DFT results

At the r2SCAN level, L21 Co2NbAl(110) (top layer Co2NbAl, then Co2NbAl) shows a work function of 4.45 eV.
According to r2SCAN, Ni7PdSi8 (nickel palladium silicide) (No. 2) has a vibrational free energy (50 K) of 47 meV/atom, a vibrational free energy (100 K) of 46 meV/atom, a vibrational free energy (200 K) of 35 meV/atom, a vibrational free energy (298 K) of 15 meV/atom, a vibrational free energy (600 K) of -87 meV/atom and a vibrational free energy (1000 K) of -280 meV/atom.
At the PBEsol level, In3Al2GaSb6 (P31m) (-0.75% biaxial strain in the (0001) plane) shows a volume of 31.3 Å³/atom.
At the HSE06 level, SrMoAsO6(2-1-12) (No. 149) (top layer O, then O, O and SrMoAs, from the bulk band edges) shows a surface electron affinity of 3.86 eV.
According to r2SCAN+rVV10, SrGeAs2 (I-42d) has a volume of 26.3 Å³/atom.
According to r2SCAN, PrSnH (praseodymium tin hydride) (No. 63) has a volume of 20.4 Å³/atom.
At the r2SCAN level, Na2BiSbO4 (No. 5) shows a static permittivity of 17.5.
According to PBEsol+DMFT, CoV3Ge2 (P3m1) has a largest lasting moment of a d shell in the paramagnet of 0.418 μB, a largest instantaneous moment of a d shell of 1.932 μB and a mass enhancement of the quasiparticles of 1.430.
At the r2SCAN level, FePt6Al (P4/mmm) shows a mean Bader charge (Fe) of 1.06 e, a mean Bader charge (Pt) of -0.54 e and a mean Bader charge (Al) of 2.18 e.
At the r2SCAN+rVV10 level, FrZnSbTe3 (Cmcm) shows an interband ε2 (3 eV) of 12 and an interband ε2 (5 eV) of 5.8.
At the r2SCAN level, Si-vacancy-assisted migration of Si-site Te in 4H-SiC (q=-2) (remark: this method missed its lab check) shows a migration barrier (within the (0 0 1) plane) of 4.37 eV.
According to r2SCAN+U, Pb2VF8 (lead vanadium fluoride) (No. 12) has a hole mass (along b) of 4.8 m_e, a hole mass (at 27° from the normal to the ab plane) of 6.8 m_e and a hole mass (at 6° from [10−1]) of 32 m_e.
At the r2SCAN+rVV10 level, SnS (tin sulfide) (No. 19) shows an electron density of states mass of 1.1 m_e, an effective density of conduction states at 300 K of 3e+19 per cm³, a distance to the next conduction band of 0.00 eV, a hole mass of 0.75 m_e, a hole density of states mass of 1.6 m_e and an effective density of valence states at 300 K of 5e+19 per cm³. When SnS (orthorhombic, Pnma) is measured, the hole mass is 0.95 m_e (density-of-states).
According to r2SCAN+rVV10, La4BiNTe (No. 63) has an electrons per atom (filled shells, Te 5p) of 4.3 and a band centre from the Fermi level (filled shells, Te 5p) of -4.00 eV.
According to r2SCAN+U, spinel MnGa2O4 has a volume of 10.8 Å³/atom.
According to HSE06, MgZnO2 (magnesium zinc oxide) (No. 65) (-1.5% biaxial strain in the (001) plane) has a computed band gap of 3.74 eV. In the lab, Mg0.5Zn0.5O (alloy) shows a band gap of 4.5 eV (film).
According to r2SCAN, La3Y3Au4 intermetallic (No. 38) (remark: elastically unstable) has an elastic constant (C44) of -1.2 GPa, an elastic constant (C55) of 20.1 GPa and an elastic constant (C66) of 24.9 GPa.
At the r2SCAN level, InMnSn intermetallic (No. 129) shows an energy of formation of -0.06 eV/atom.
According to r2SCAN+rVV10 with HSE06 band edges, the N_S defect in TlGeS2 (No. 62) (site 8d at 0.16 0.5 0.65, in the growth that favours it most) has a formation energy with Fermi level at valence band top (charge +1) of 2.32 eV, a formation energy with Fermi level at valence band top (charge 0) of 2.44 eV and a formation energy with Fermi level at valence band top (charge -1) of 3.03 eV.
According to HSE12, CV2 (P-3m1) has a lowest optical phonon at the zone centre (negative if imaginary) of 193.2 cm⁻¹.
At the r2SCAN+rVV10 level, CsSnAsBr6 (No. 149) shows an energy above hull of 120 meV/atom, a cohesive energy of 2.69 eV/atom, a density of 3.70 g/cm³ and a formation energy with spin-orbit coupling of -0.885 eV/atom.
According to r2SCAN+U+rVV10, CsCdMnCl5 (cesium cadmium manganese chloride) (No. 15) has a mean Bader charge (Cs) of 0.88 e, a mean Bader charge (Cd) of 1.24 e, a mean Bader charge (Mn) of 1.42 e and a mean Bader charge (Cl) of -0.71 e.
According to LDA, B2Br3I3 (No. 174) (at 3 GPa) has a volume of 26.9 Å³/atom.
At the r2SCAN level, NaAlSi2O6 jadeite shows an electron Frohlich coupling of 1.91, an electron polaron binding of 174 meV, an electron polaron mass of 0.64 m_e, a hole Frohlich coupling of 6.26 and a mean longitudinal polar phonon of 88 meV.